{"compound": "hexagonal FeTe", "space_group": "P63/mmc", "method": "LDA", "remark": "other calculations of this phase find no net moment", "magnetic moment per formula unit [μB]": 2.03}
{"compound": "F8HgNd8S9", "space_group": "I4/mmm", "method": "r²SCAN", "remark": "4f moments left out", "magnetic moment per formula unit [μB]": 0.00}
{"compound": "Fe2IrO9Sr3", "space_group": "C2/m", "method": "r2SCAN+U", "magnetic moment per formula unit [μB]": 0.00}
{"compound": "HgMg2Te3", "space_group": "I-4m2", "method": "r2SCAN+rVV10", "magnetic moment per formula unit [μB]": 0.00}
{"compound": "ErIn2Pm", "space_group": "Fm-3m", "method": "r²SCAN", "remark": "4f moments left out", "magnetic moment per formula unit [μB]": 0.00}
{"compound": "AlMnS2ScSe2", "space_group": "P1", "method": "PBEsol+SOC", "remark": "another spin order may be lower", "magnetic moment per formula unit [μB]": 5.00}
{"compound": "Li2MoNaO4", "space_group": "I-4", "method": "HSE06", "remark": "another spin order may be lower", "magnetic moment per formula unit [μB]": 1.00}
{"compound": "Bi2Br9Rb3", "space_group": "P1", "method": "r²SCAN", "magnetic moment per formula unit [μB]": 0.00}
{"compound": "BaKNiO6U", "space_group": "P4/nmm", "method": "r2SCAN+U", "magnetic moment per formula unit [μB]": 0.00}
{"compound": "CuAu-type NiPt", "method": "r²SCAN", "magnetic moment per formula unit [μB]": 1.25}
{"compound": "CrNiP", "space_group": "Pnma", "method": "r²SCAN", "magnetic moment per formula unit [μB]": 3.01}
{"compound": "B2Ca2O5", "space_group": "P21/c", "method": "r²SCAN", "magnetic moment per formula unit [μB]": 0.00}
{"compound": "CrPd2Te6", "space_group": "C2/m", "method": "r2SCAN+rVV10", "magnetic moment per formula unit [μB]": 2.78}
{"compound": "Hf3Ir3Co3Al2In", "space_group": "Imm2", "method": "vdW-DF2", "remark": "another spin order may be lower", "magnetic moment per formula unit [μB]": 3.00}
{"compound": "Fe3SSe2", "space_group": "P-6m2", "method": "PBE", "remark": "another spin order may be lower", "magnetic moment per formula unit [μB]": 6.79}
{"compound": "Cr2F3O3V", "space_group": "Pmn21", "method": "r²SCAN", "remark": "another spin order may be lower", "magnetic moment per formula unit [μB]": 8.00}
{"compound": "As5CsMn3O19", "space_group": "Cm", "method": "r²SCAN", "remark": "another spin order may be lower", "magnetic moment per formula unit [μB]": 8.99}
{"compound": "AsCs2NaO3", "space_group": "P213", "method": "r2SCAN+rVV10", "magnetic moment per formula unit [μB]": 0.00}
{"compound": "Ra2BiAmO6", "space_group": "C2/m", "method": "r²SCAN", "magnetic moment per formula unit [μB]": 0.00}
{"compound": "Br3RhTe6", "space_group": "R-3c", "method": "HSE06+D3", "magnetic moment per formula unit [μB]": 0.00}
{"compound": "Sr6Nb2O11", "space_group": "P1", "method": "r2SCAN+rVV10", "magnetic moment per formula unit [μB]": 0.00}
{"compound": "CoPb4Pd5S2Se2", "space_group": "P-1", "method": "r²SCAN", "magnetic moment per formula unit [μB]": 0.00}
{"compound": "Co3Ge2", "space_group": "Pnma", "method": "r²SCAN", "magnetic moment per formula unit [μB]": 0.00}
{"compound": "Cu3Ni2Y", "space_group": "P6/mmm", "method": "r²SCAN", "magnetic moment per formula unit [μB]": 0.00}